First-principles data

compound	symmetry	theory	remark	result
DyTbNBrCl2	C2/m	r²SCAN+rVV10	4f levels left out	hull distance 5 meV per atom; D_calc 5.91 g/cm^3
C5H5AgO4	P21	r²SCAN+rVV10	-	hull distance 205 meV per atom; cohesive energy 4.86 eV/atom; D_calc 2.68 g/cm^3
FeSr2SbO6	C2/m	r²SCAN+U	-	hull distance 0.0 meV per atom; D_calc 5.97 g/cm^3; ΔEf with SOC -2.459 eV/atom
ordered Rb0.5Li0.5BCl4	R-3	r²SCAN	-	hull distance 22 meV per atom; cohesive energy 3.57 eV/atom; D_calc 2.38 g/cm^3
Zn2Rb3Cs3O5	Cm	r²SCAN	-	hull distance 14 meV per atom; cohesive energy 3.01 eV/atom; D_calc 4.64 g/cm^3
TiLi2K4Ge4O13	P4nc	r²SCAN	-	hull distance 0.0 meV per atom; cohesive energy 4.84 eV/atom; D_calc 3.43 g/cm^3
Fr3NaLi2(BO3)2	P-1	r²SCAN	-	hull distance 0.0 meV per atom; D_calc 5.52 g/cm^3; ΔEf with SOC -2.168 eV/atom
GaIrS	Pmn21	r²SCAN	-	hull distance 64 meV per atom; cohesive energy 4.81 eV/atom; D_calc 9.99 g/cm^3; ΔEf with SOC -0.497 eV/atom
V2MnBaK2O8	P-3m1	r²SCAN+U	-	hull distance 0.0 meV per atom; D_calc 4.00 g/cm^3
C5H18CeClO10	P-1	r²SCAN+rVV10	-	hull distance 47 meV per atom; cohesive energy 4.36 eV/atom; D_calc 2.20 g/cm^3
C7H5LaO7S	P-1	r²SCAN+rVV10	-	hull distance 159 meV per atom; cohesive energy 5.47 eV/atom; D_calc 2.70 g/cm^3
SrIn2Se4	Fddd	r²SCAN+rVV10	-	hull distance 0.0 meV per atom; cohesive energy 3.78 eV/atom; D_calc 5.16 g/cm^3